Simulation summary

r²SCAN gives Ag<sub>3</sub>Ga<sub>6</sub>Al (space group P-3m1, #164) a states at the Fermi level per eV per atom of its element (Ag 4d) of 0.055, a states at the Fermi level per eV per atom of its element (Ga 4s) of 0.092, a states at the Fermi level per eV per atom of its element (Ga 4p) of 0.24 and a states at the Fermi level per eV per atom of its element (Al 3p) of 0.16.

r²SCAN predicts that Ca<sub>2</sub>Pd<sub>2</sub>Sn (space group Immm, #71) has a states at the Fermi level per eV per atom of its element (Ca 3d) of 0.29, a states at the Fermi level per eV per atom of its element (Pd 4d) of 0.22, a states at the Fermi level per eV per atom of its element (Sn 5s) of 0.031 and a states at the Fermi level per eV per atom of its element (Sn 5p) of 0.88.

r2SCAN+rVV10 gives HfCuBi (space group Pmma, #51) a states at the Fermi level per eV per atom of its element (Hf 5d) of 0.85, a states at the Fermi level per eV per atom of its element (Cu 3d) of 0.14, a states at the Fermi level per eV per atom of its element (Bi 6s) of 0.027 and a states at the Fermi level per eV per atom of its element (Bi 6p) of 0.34.

r²SCAN gives Co<sub>3</sub>NiAlGe<sub>3</sub> (space group R3, #146) a states at the Fermi level per eV per atom of its element (Co 3d) of 0.30, a states at the Fermi level per eV per atom of its element (Ni 3d) of 0.14, a states at the Fermi level per eV per atom of its element (Al 3p) of 0.035, a states at the Fermi level per eV per atom of its element (Ge 4s) of 0.007 and a states at the Fermi level per eV per atom of its element (Ge 4p) of 0.046.

r²SCAN predicts that Ba<sub>3</sub>Pd<sub>2</sub>In (space group P2<sub>1</sub>/c, #14) has a states at the Fermi level per eV per atom of its element (Ba 5d) of 0.68, a states at the Fermi level per eV per atom of its element (Pd 4d) of 0.16, a states at the Fermi level per eV per atom of its element (In 5s) of 0.023 and a states at the Fermi level per eV per atom of its element (In 5p) of 1.29.

r²SCAN predicts that Zn<sub>7</sub>Ga (space group I4/mmm, #139) has a states at the Fermi level per eV per atom of its element (Zn 3d) of 0.009, a states at the Fermi level per eV per atom of its element (Ga 4s) of 0.068 and a states at the Fermi level per eV per atom of its element (Ga 4p) of 0.36.

r2SCAN+U predicts that Sr<sub>2</sub>TiNbO<sub>6</sub> (space group C2/m, #12) has a states at the Fermi level per eV per atom of its element (Sr 4d) of 0.032, a states at the Fermi level per eV per atom of its element (Ti 3d) of 1.05, a states at the Fermi level per eV per atom of its element (Nb 4d) of 0.94 and a states at the Fermi level per eV per atom of its element (O 2p) of 0.034.

r²SCAN predicts that CrRh<sub>4</sub>Zn<sub>3</sub> (space group P4/mmm, #123) has a states at the Fermi level per eV per atom of its element (Cr 3d) of 0.48, a states at the Fermi level per eV per atom of its element (Rh 4d) of 0.46 and a states at the Fermi level per eV per atom of its element (Zn 3d) of 0.015.

r²SCAN gives La<sub>2</sub>AgAu<sub>4</sub>Si<sub>3</sub> (space group P-4m2, #115) a states at the Fermi level per eV per atom of its element (La 5d) of 0.90, a states at the Fermi level per eV per atom of its element (La 4f) of 0.11, a states at the Fermi level per eV per atom of its element (Ag 4d) of 0.058, a states at the Fermi level per eV per atom of its element (Au 5d) of 0.10 and a states at the Fermi level per eV per atom of its element (Si 3p) of 0.37.

r²SCAN predicts that Sc<sub>2</sub>CoPt (space group P4/mmm, #123) has a states at the Fermi level per eV per atom of its element (Sc 3d) of 0.36, a states at the Fermi level per eV per atom of its element (Co 3d) of 0.12 and a states at the Fermi level per eV per atom of its element (Pt 5d) of 0.15.

r²SCAN gives BaRhAl<sub>4</sub>Si<sub>2</sub> (space group P4/mmm, #123) a states at the Fermi level per eV per atom of its element (Ba 5d) of 0.18, a states at the Fermi level per eV per atom of its element (Rh 4d) of 0.13, a states at the Fermi level per eV per atom of its element (Al 3p) of 0.23 and a states at the Fermi level per eV per atom of its element (Si 3p) of 0.19.

r²SCAN gives MgNiRuSi (space group F-43m) a states at the Fermi level per eV per atom of its element (Ni 3d) of 0.54, a states at the Fermi level per eV per atom of its element (Ru 4d) of 0.68 and a states at the Fermi level per eV per atom of its element (Si 3p) of 0.24.

r²SCAN predicts that VMnRh<sub>4</sub>Ga<sub>2</sub> (space group P4/mmm, #123) has a states at the Fermi level per eV per atom of its element (V 3d) of 1.45, a states at the Fermi level per eV per atom of its element (Mn 3d) of 0.093, a states at the Fermi level per eV per atom of its element (Rh 4d) of 0.26, a states at the Fermi level per eV per atom of its element (Ga 4s) of 0.013 and a states at the Fermi level per eV per atom of its element (Ga 4p) of 0.086.

r²SCAN gives Hf<sub>5</sub>Fe<sub>4</sub>Rh (space group P4/mmm, #123) a states at the Fermi level per eV per atom of its element (Hf 5d) of 0.29, a states at the Fermi level per eV per atom of its element (Fe 3d) of 0.30 and a states at the Fermi level per eV per atom of its element (Rh 4d) of 0.41.

r²SCAN gives ZrZnGa (space group Pnma, #62) a states at the Fermi level per eV per atom of its element (Zr 4d) of 0.72, a states at the Fermi level per eV per atom of its element (Zn 3d) of 0.013, a states at the Fermi level per eV per atom of its element (Ga 4s) of 0.006 and a states at the Fermi level per eV per atom of its element (Ga 4p) of 0.11.

r²SCAN gives Ca<sub>2</sub>Ni<sub>4</sub>RhSb<sub>3</sub> (space group P-4m2, #115) a states at the Fermi level per eV per atom of its element (Ca 3d) of 0.30, a states at the Fermi level per eV per atom of its element (Ni 3d) of 0.94, a states at the Fermi level per eV per atom of its element (Rh 4d) of 1.55, a states at the Fermi level per eV per atom of its element (Sb 5s) of 0.041 and a states at the Fermi level per eV per atom of its element (Sb 5p) of 0.45.

r²SCAN gives CaAu<sub>2</sub>ZnAl<sub>2</sub> (space group P-3m1, #164) a states at the Fermi level per eV per atom of its element (Ca 3d) of 0.33, a states at the Fermi level per eV per atom of its element (Au 5d) of 0.061, a states at the Fermi level per eV per atom of its element (Zn 3d) of 0.008 and a states at the Fermi level per eV per atom of its element (Al 3p) of 0.38.

r²SCAN predicts that MnPt8 (space group Immm) has a states at the Fermi level per eV per atom of its element (Mn 3d) of 0.17 and a states at the Fermi level per eV per atom of its element (Pt 5d) of 1.15.

r²SCAN gives Y<sub>3</sub>Sc<sub>7</sub>Rh<sub>4</sub> (space group C2/m, #12) a states at the Fermi level per eV per atom of its element (Y 4d) of 0.78, a states at the Fermi level per eV per atom of its element (Sc 3d) of 0.82 and a states at the Fermi level per eV per atom of its element (Rh 4d) of 0.17.

r²SCAN gives Y<sub>2</sub>NiPtSi<sub>4</sub> (space group Amm2, #38) a states at the Fermi level per eV per atom of its element (Y 4d) of 0.51, a states at the Fermi level per eV per atom of its element (Ni 3d) of 0.32, a states at the Fermi level per eV per atom of its element (Pt 5d) of 0.16 and a states at the Fermi level per eV per atom of its element (Si 3p) of 0.20.

r²SCAN predicts that PdSe<sub>2</sub> (space group Pbcn, #60) has a states at the Fermi level per eV per atom of its element (Pd 4d) of 0.60 and a states at the Fermi level per eV per atom of its element (Se 4p) of 0.50.

r²SCAN gives U2PuN3 (space group Immm, no. 71) a states at the Fermi level per eV per atom of its element (U 6d) of 0.18, a states at the Fermi level per eV per atom of its element (U 5f) of 1.03, a states at the Fermi level per eV per atom of its element (Pu 6d) of 0.16, a states at the Fermi level per eV per atom of its element (Pu 5f) of 1.07 and a states at the Fermi level per eV per atom of its element (N 2p) of 0.024.

r²SCAN gives LaScGaAl (space group F-43m, #216) a states at the Fermi level per eV per atom of its element (La 5d) of 0.35, a states at the Fermi level per eV per atom of its element (La 4f) of 0.10, a states at the Fermi level per eV per atom of its element (Sc 3d) of 0.56, a states at the Fermi level per eV per atom of its element (Ga 4s) of 0.062, a states at the Fermi level per eV per atom of its element (Ga 4p) of 0.18 and a states at the Fermi level per eV per atom of its element (Al 3p) of 0.24.

r²SCAN gives NbNi3P2 (space group Pm) a states at the Fermi level per eV per atom of its element (Nb 4d) of 0.60, a states at the Fermi level per eV per atom of its element (Ni 3d) of 0.33 and a states at the Fermi level per eV per atom of its element (P 3p) of 0.14.